Computed values

## non-crystalline hafnium magnesium oxynitride (Hf0.84Mg0.16O0.754N0.724)
r2SCAN+rVV10 results
remark: a learned potential made the glass
k_min(300 K) in the Cahill-Pohl model: 0.93 W m⁻¹ K⁻¹
high-temperature minimum thermal conductivity (Cahill model): 1.0 W m⁻¹ K⁻¹
compressional wave velocity: 4.94 km s⁻¹
shear wave velocity: 2.61 km s⁻¹

## non-crystalline BNH (atomic ratio B:N:H = 46:46:8, density 2.975 g/cm³)
r2SCAN+rVV10 results
remark: a learned potential made the glass; the glass is under strong stress
k_min(300 K) in the Cahill-Pohl model: 2.0 W m⁻¹ K⁻¹
high-temperature minimum thermal conductivity (Cahill model): 4.8 W m⁻¹ K⁻¹
compressional wave velocity: 13.5 km s⁻¹
shear wave velocity: 8.01 km s⁻¹